Calculated properties

Compound & Space group & Case & Method & Elastic Debye temperature [K] & observed \\
\hline
Ir1 Ru1 Sr1 & #74 & - & PBEsol & 239.4 & - \\
AlIn2AuO6 & P-1 & - & HSE06 & 458.2 & - \\
ordered MnCoSi$_{0.5}$Ge$_{0.5}$ & #187 & 1/1 superlattice & LDA & 481.9 & - \\
La3P2O & Immm & - & HSE06 & 335.8 & - \\
SrZn2Al5 & Immm & - & PBEsol & 399.1 & - \\
Cl2 Hg1 O2 Pb1 Sn1 & #8 & - & MACE-MPA-0 (machine-learned potential) & 147.3 & - \\
Ag1 Hf1 Mo1 Ti1 & #99 & - & PBEsol & 271.6 & - \\
Fr1 Te2 Y1 & #194 & - & LDA & 168.0 & - \\
ordered Hf$_{0.75}$Ti$_{0.25}$O$_{2}$ & #71 & - & SevenNet-l3i5 (machine-learned potential) & 497.2 & - \\
As1 Te3 Y4 & #65 & - & r2SCAN & 270.1 & - \\
C1 Ga1 Ti2 & #160 & - & r2SCAN & 628.1 & - \\
Ge4 Mo1 V1 & #67 & - & PBEsol & 528.6 & - \\
Au3 S1 Se3 V1 & #160 & - & PBEsol & 169.1 & - \\
NbNi2Al & P4/mmm & on the lattice of NbPd2Al & PBEsol & 376.6 & unstrained NbNi2Al (Heusler, Fm-3m): Debye temperature 280 K \\
C2 V2 Zr1 & #71 & - & PBEsol & 705.4 & - \\
O8 Sn3 Sr2 & #12 & - & PBEsol & 378.7 & - \\